DFT results

- tetragonal LiMg<sub>6</sub>Rh<sub>2</sub> (space group P4<sub>2</sub>/mnm, No. 136): r2SCAN electron–phonon coupling constant times mean square phonon energy 128 meV², logarithmic average phonon frequency ω<sub>log</sub> in r2SCAN, including any spin-orbit correction 15.6 meV